DFT results

r2SCAN run on NiRh3Al5O (P-4m2) finished: volume of the conventional unit cell (40 atoms) = 512.8 Å³
PBEsol run on GeTiO4 (P312) finished: cell volume = 256.8 Å³, number of formula units Z = 2